Calculated properties

At the DFT (r2SCAN) level, Li2LaAcF8 (I-4) shows an energy above the hull (EAH) of 59 meV/atom, an atomisation energy per atom of 5.50 eV per atom, a volumetric mass density of 5.18 g/cm^3 and a ΔEf with SOC of -4.025 eV per atom.
According to r2SCAN+U, Li2PbUBr8 (P-1) has an energy above the hull (EAH) of 27 meV/atom and a volumetric mass density of 4.54 g/cm^3.